* AlCr2O8Sr (Cm, monoclinic): r2SCAN+U magnetic moment 1.00 μB per formula unit